{"compound": "Rb2GdInO4", "space_group": "No. 164", "method": "r²SCAN", "average Bader charge of Rb [e]": 0.81, "average Bader charge of Gd [e]": 2.06, "average Bader charge of In [e]": 1.85, "average Bader charge of O [e]": -1.38}